Computed values

compound	symmetry	method	result
NiIrZn2	P4/mmm	r²SCAN	electrons per atom (filled shells, Ni 3d) 9.1; band centre from the Fermi level (filled shells, Ni 3d) -1.31 eV; electrons per atom (filled shells, Ir 5d) 8.5; band centre from the Fermi level (filled shells, Ir 5d) -2.65 eV; electrons per atom (filled shells, Zn 3d) 10; band centre from the Fermi level (filled shells, Zn 3d) -7.10 eV
Zr2Pt2Zn15	R-3m, No. 166	r²SCAN	electrons per atom (filled shells, Zr 4d) 3.7; band centre from the Fermi level (filled shells, Zr 4d) -1.85 eV; electrons per atom (filled shells, Pt 5d) 9.3; band centre from the Fermi level (filled shells, Pt 5d) -3.38 eV; electrons per atom (filled shells, Zn 3d) 10; band centre from the Fermi level (filled shells, Zn 3d) -7.72 eV
Ni14SnSb	P4/mmm, No. 123	r²SCAN	electrons per atom (filled shells, Sb 5s) 1.6; band centre from the Fermi level (filled shells, Sb 5s) -11.03 eV; electrons per atom (filled shells, Sb 5p) 3.6; band centre from the Fermi level (filled shells, Sb 5p) -5.40 eV
TlGeBr2Cl	Cm, No. 8	r2SCAN+rVV10	electrons per atom (filled shells, Tl 6s) 2.0; band centre from the valence band top (filled shells, Tl 6s) -5.55 eV; electrons per atom (filled shells, Tl 6p) 0.7; electrons per atom (filled shells, Ge 4s) 1.9; band centre from the valence band top (filled shells, Ge 4s) -7.20 eV; electrons per atom (filled shells, Ge 4p) 1.7
LaMg9Pt2	I4_1/amd, No. 141	r²SCAN	electrons per atom (filled shells, La 5d) 2.9; band centre from the Fermi level (filled shells, La 5d) -1.31 eV; electrons per atom (filled shells, La 4f) 0.1; band centre from the Fermi level (filled shells, La 4f) -0.91 eV; electrons per atom (filled shells, Pt 5d) 9.5; band centre from the Fermi level (filled shells, Pt 5d) -3.28 eV
MnScInSe3	Cmcm, No. 63	r2SCAN+rVV10	electrons per atom (filled shells, Se 4p) 4.7; band centre from the valence band top (filled shells, Se 4p) -2.85 eV
Nb4InC2S	P-6m2, No. 187	r²SCAN	electrons per atom (filled shells, C 2p) 3.2; band centre from the Fermi level (filled shells, C 2p) -4.88 eV; electrons per atom (filled shells, S 3p) 4.5; band centre from the Fermi level (filled shells, S 3p) -5.90 eV
cubic perovskite cesium calcium chloride	-	r2SCAN+rVV10	electrons per atom (filled shells, Cs 5p) 6.0; band centre from the valence band top (filled shells, Cs 5p) -5.86 eV; electrons per atom (filled shells, Cl 3p) 5.8; band centre from the valence band top (filled shells, Cl 3p) -0.97 eV
ZrNb2Ge	Cmcm, No. 63	r²SCAN	electrons per atom (filled shells, Ge 4p) 3.0; band centre from the Fermi level (filled shells, Ge 4p) -2.97 eV
LaAuGe	P-6m2	r²SCAN	electrons per atom (filled shells, Ge 4s) 1.4; band centre from the Fermi level (filled shells, Ge 4s) -8.50 eV; electrons per atom (filled shells, Ge 4p) 3.2; band centre from the Fermi level (filled shells, Ge 4p) -2.37 eV
GdCo9Si2	I41/amd	r²SCAN	electrons per atom (filled shells, Gd 5d) 2.4; band centre from the Fermi level (filled shells, Gd 5d) -2.79 eV; electrons per atom (filled shells, Gd 4f) 7.0; band centre from the Fermi level (filled shells, Gd 4f) -4.84 eV; electrons per atom (filled shells, Co 3d) 7.8; band centre from the Fermi level (filled shells, Co 3d) -2.56 eV
TlBaNpS4	I4mm, No. 107	r2SCAN+rVV10	electrons per atom (filled shells, Np 5f) 3.9; band centre from the valence band top (filled shells, Np 5f) -1.22 eV; electrons per atom (filled shells, S 3p) 4.6; band centre from the valence band top (filled shells, S 3p) -2.03 eV
RbMnCl3·2H2O	P-1, No. 2	r2SCAN+U	electrons per atom (filled shells, Rb 4p) 6.0; band centre from the valence band top (filled shells, Rb 4p) -9.38 eV; electrons per atom (filled shells, Mn 3d) 5.2; band centre from the valence band top (filled shells, Mn 3d) -2.36 eV; electrons per atom (filled shells, O 2p) 5.1; band centre from the valence band top (filled shells, O 2p) -5.12 eV
XeF3	P2_1/c, No. 14	r2SCAN+rVV10	electrons per atom (filled shells, Xe 5p) 4.0; band centre from the valence band top (filled shells, Xe 5p) -3.12 eV; electrons per atom (filled shells, F 2p) 5.5; band centre from the valence band top (filled shells, F 2p) -2.79 eV
YFe8Al4	I4/mmm, No. 139	r²SCAN	electrons per atom (filled shells, Y 4d) 2.4; band centre from the Fermi level (filled shells, Y 4d) -2.31 eV; electrons per atom (filled shells, Fe 3d) 6.7; band centre from the Fermi level (filled shells, Fe 3d) -2.59 eV; electrons per atom (filled shells, Al 3p) 2.5; band centre from the Fermi level (filled shells, Al 3p) -3.53 eV
Sc9Zr4In11	Cmmm, No. 65	r²SCAN	electrons per atom (filled shells, Sc 3d) 1.9; band centre from the Fermi level (filled shells, Sc 3d) -1.42 eV; electrons per atom (filled shells, Zr 4d) 3.1; band centre from the Fermi level (filled shells, Zr 4d) -1.58 eV; electrons per atom (filled shells, In 5s) 1.1; band centre from the Fermi level (filled shells, In 5s) -6.02 eV
Zr11Ni4Au9	Cmmm, No. 65	r²SCAN	electrons per atom (filled shells, Zr 4d) 3.1; band centre from the Fermi level (filled shells, Zr 4d) -2.38 eV; electrons per atom (filled shells, Ni 3d) 8.8; band centre from the Fermi level (filled shells, Ni 3d) -2.50 eV; electrons per atom (filled shells, Au 5d) 9.5; band centre from the Fermi level (filled shells, Au 5d) -5.27 eV
ScPd3Ga2	P6_3/mmc, No. 194	r²SCAN	electrons per atom (filled shells, Ga 4p) 2.3; band centre from the Fermi level (filled shells, Ga 4p) -3.46 eV
LaAg3Au	P2_1/m, No. 11	r²SCAN	electrons per atom (filled shells, La 5d) 2.3; band centre from the Fermi level (filled shells, La 5d) -2.52 eV; electrons per atom (filled shells, La 4f) 0.2; band centre from the Fermi level (filled shells, La 4f) -2.45 eV; electrons per atom (filled shells, Ag 4d) 9.8; band centre from the Fermi level (filled shells, Ag 4d) -4.82 eV
C5H6AgNO3	P2_1, No. 4	r2SCAN+rVV10	electrons per atom (filled shells, N 2p) 3.7; band centre from the valence band top (filled shells, N 2p) -5.75 eV; electrons per atom (filled shells, H 1s) 0.7; band centre from the valence band top (filled shells, H 1s) -6.05 eV
ScNi4Sn	F-43m, No. 216	r²SCAN	electrons per atom (filled shells, Sn 5p) 3.1; band centre from the Fermi level (filled shells, Sn 5p) -4.24 eV
TiPdCu	Pnma, No. 62	r²SCAN	electrons per atom (filled shells, Ti 3d) 2.8; band centre from the Fermi level (filled shells, Ti 3d) -2.24 eV; electrons per atom (filled shells, Pd 4d) 9.2; band centre from the Fermi level (filled shells, Pd 4d) -3.80 eV; electrons per atom (filled shells, Cu 3d) 9.7; band centre from the Fermi level (filled shells, Cu 3d) -3.27 eV
Na8CeSi6O18	R-3m, No. 166	r²SCAN	electrons per atom (filled shells, Ce 5d) 1.4; band centre from the valence band top (filled shells, Ce 5d) -3.07 eV; electrons per atom (filled shells, Ce 4f) 0.9; band centre from the valence band top (filled shells, Ce 4f) -1.48 eV; electrons per atom (filled shells, Si 3p) 0.9; band centre from the valence band top (filled shells, Si 3p) -4.03 eV
Ag3VS4	Pmn2_1, No. 31	r²SCAN	electrons per atom (filled shells, Ag 4d) 9.8; band centre from the valence band top (filled shells, Ag 4d) -3.52 eV; electrons per atom (filled shells, V 3d) 3.7; band centre from the valence band top (filled shells, V 3d) -2.81 eV; electrons per atom (filled shells, S 3p) 4.7; band centre from the valence band top (filled shells, S 3p) -3.24 eV
Zr3Ir2	P-3m1, No. 164	r²SCAN	electrons per atom (filled shells, Zr 4d) 2.9; band centre from the Fermi level (filled shells, Zr 4d) -2.74 eV; electrons per atom (filled shells, Ir 5d) 7.9; band centre from the Fermi level (filled shells, Ir 5d) -3.58 eV
C4H16Cl2N8NiS4	I4, No. 79	r2SCAN+rVV10	electrons per atom (filled shells, H 1s) 0.5; band centre from the valence band top (filled shells, H 1s) -8.76 eV; electrons per atom (filled shells, S 3p) 4.4; band centre from the valence band top (filled shells, S 3p) -2.32 eV; electrons per atom (filled shells, Cl 3p) 5.6; band centre from the valence band top (filled shells, Cl 3p) -2.66 eV
CaSO4·2H2O	C2/c	r2SCAN+rVV10	electrons per atom (filled shells, H 1s) 0.3; band centre from the valence band top (filled shells, H 1s) -6.24 eV; electrons per atom (filled shells, S 3p) 1.2; band centre from the valence band top (filled shells, S 3p) -5.71 eV; electrons per atom (filled shells, O 2p) 5.0; band centre from the valence band top (filled shells, O 2p) -2.59 eV
CaSc5Ga6	C2/m, No. 12	r²SCAN	electrons per atom (filled shells, Sc 3d) 1.9; band centre from the Fermi level (filled shells, Sc 3d) -1.88 eV; electrons per atom (filled shells, Ga 4s) 1.3; band centre from the Fermi level (filled shells, Ga 4s) -6.59 eV; electrons per atom (filled shells, Ga 4p) 2.5; band centre from the Fermi level (filled shells, Ga 4p) -2.54 eV
RbNa2Sn2Cl7	Imm2	r2SCAN+rVV10	electrons per atom (filled shells, Rb 4p) 6.0; band centre from the valence band top (filled shells, Rb 4p) -10.99 eV; electrons per atom (filled shells, Sn 5s) 1.9; band centre from the valence band top (filled shells, Sn 5s) -5.26 eV; electrons per atom (filled shells, Sn 5p) 1.5; electrons per atom (filled shells, Cl 3p) 5.6
RbK3(SeO3)2	P-3	r²SCAN	electrons per atom (filled shells, Rb 4p) 6.0; band centre from the valence band top (filled shells, Rb 4p) -9.16 eV; electrons per atom (filled shells, K 3p) 6.0; band centre from the valence band top (filled shells, K 3p) -11.90 eV; electrons per atom (filled shells, Se 4p) 2.2; band centre from the valence band top (filled shells, Se 4p) -4.43 eV
C15H21BrO	P2_1, No. 4	r2SCAN+rVV10	electrons per atom (filled shells, C 2p) 2.9; band centre from the valence band top (filled shells, C 2p) -4.36 eV; electrons per atom (filled shells, H 1s) 0.7; band centre from the valence band top (filled shells, H 1s) -4.92 eV; electrons per atom (filled shells, O 2p) 4.6; band centre from the valence band top (filled shells, O 2p) -3.28 eV
La2Ir3AuSi4	P-4m2, No. 115	r²SCAN	electrons per atom (filled shells, Au 5d) 9.5; band centre from the Fermi level (filled shells, Au 5d) -5.81 eV; electrons per atom (filled shells, Si 3p) 2.8; band centre from the Fermi level (filled shells, Si 3p) -3.85 eV